Nb2Ni2Sn (space group P42/mnm); r2SCAN; electric field gradient V$_{zz}$ at Ni: -2.52 ×10²¹ V/m²; Ni quadrupolar asymmetry parameter η$_Q$: 0.93; absolute value of the nuclear quadrupole coupling constant of nickel: 9.87 MHz; Ni NQR frequency ν$_{NQR}$ (highest line): 5.60 MHz; electric field gradient V$_{zz}$ at Sn: 11.7 ×10²¹ V/m²; Sn quadrupolar asymmetry parameter η$_Q$: 0.00
LaMnIn5 (space group P4/mmm), +1% biaxial strain in the (100) plane; WC; near-Fermi-level density of states (DOS, window half-width ≈ 0.2 eV): 0.630 states/eV per atom; spin polarization around the Fermi energy: -28.08 %; max. atomic spin moment m$_s$: 3.017 μB
C2H5O6P (space group P21/c); r2SCAN+rVV10; electric field gradient V$_{zz}$ at P: -3.03 ×10²¹ V/m²; P quadrupolar asymmetry parameter η$_Q$: 0.80
Zr$_3$LiC$_2$ (space group P6$_3$/mmc); SOGGA; formation energy per atom: -0.6 eV/atom
Ba$_6$As$_3$O$_2$ (space group I4/mmm); r2SCAN+rVV10; average net Bader charge per Ba atom: 1.35 e; average net Bader charge per As atom: -1.73 e; average net Bader charge per O atom: -1.46 e
Pb$_2$Ag$_5$O$_6$ (space group P$\bar{3}$1m); r2SCAN; imaginary part of the interband dielectric function at 3 eV: 4.8; imaginary part of the interband dielectric function at 5 eV: 5.0
Co$_2$MoTa$_3$ (space group Fmm2); PBEsol (remark: without LO-TO splitting); highest-frequency Γ mode without LO–TO splitting: 348 cm^-1
Hf$_2$BBi (space group P6$_3$/mmc); r2SCAN; C$_{abs}$/V of a small sphere in water (400–700 nm): 17 μm²/μm³; C$_{abs}$/V of a small sphere in water (700–1350 nm): 5.1 μm²/μm³